C15H13HgNOS2 in Cc by r²SCAN+rVV10 → EFG tensor eigenvalue V_zz for N -8.57 ×10²¹ V/m², N quadrupolar asymmetry parameter η_Q 0.30, N NQCC (absolute value) 4.24 MHz, highest ν_NQR(N) 3.50 MHz, EFG tensor eigenvalue V_zz for O -16.3 ×10²¹ V/m², O quadrupolar asymmetry parameter η_Q 0.01
aluminum antimonide–Ga0.875In0.125Sb heterointerface, (001) orientation, at the in-plane lattice constant of AlSb by HSE06 + SOC → CBO (Ga0.875In0.125Sb relative to AlSb) -0.650 eV, VBO (AlSb relative to Ga0.875In0.125Sb) -0.482 eV, calculated band gap E_g of AlSb 1.543 eV, calculated band gap E_g of Ga0.875In0.125Sb 0.411 eV